First-principles data

crystal	system	theory	relaxation volume of the Cu solute [Å3]
Zr2AlC MAX phase	dilute Cu dopant	r2SCAN meta-GGA	-2.3